Task: estimate the HSE06 with spin-orbit coupling where it matters, averaged at 300 K, over all directions result for BaCdFP (P4/nmm, no. 129).
Answer: average effective mass of holes with the HSE06 hybrid functional 0.76 m0